compound  space group  system  theory  remark  magnetic moment per atom [Bohr magnetons per atom]
triclinic zirconium tin oxide Zr₃SnO₈  P1̄, triclinic  -  r2SCAN  -  0.00
cubic copper manganese oxide Cu₆MnO₈  Fm3̄m, cubic  -  vdW-DF2  -  0.13
tetragonal Ti-Cr-Rh compound Ti₅CrRh₄(1 1 0) slab  P4/mmm, tetragonal  8.4 Å slab  r2SCAN  doubtful  0.21
rhombohedral barium osmium bismuth oxide Ba₂OsBiO₆  R3̄, rhombohedral  -1.5% [11̄00] uniaxial strain  B3LYP  not the ground state  0.30